Computed values

Formula, Space group, Case, Method, Strain energy per atom [meV per atom], Shear stress σs [GPa]
chalcopyrite CdSnP2, "I-42d, tetragonal", strained +1.5% in shear between [110] and [001], r²SCAN, 0.771, 0.646